| Compound | Symmetry | System | Method | Result |
|---|---|---|---|---|
| MgZn₂O₃ | Imm2 | at T = 600 K | DFT (r2SCAN) | median free path (heat carriers) 46 nm; median speed (heat carriers) 3.5 km/s; median lifetime (heat carriers) 12 ps |
| CdGa₄As₄S(11-20) surface | R3m | terminated by CdGa₄As₄S over CdGa₄As₄S, from the bulk band edges | DFT (r2SCAN) | surface electron affinity 4.30 eV |
| Ta₂Nb₃ | Fmmm | - | DFT (r2SCAN) | absorption of a small sphere in water (400 to 700 nm) 15 μm²/μm³; absorption of a small sphere in water (700 to 1350 nm) 4.3 μm²/μm³ |
| diyttrium tritelluride | R-3m | - | r²SCAN+rVV10 shifted to the HSE06 gap | refractive index at 589 nm (across c) 3.47; refractive index at 589 nm (along c) 3.29 |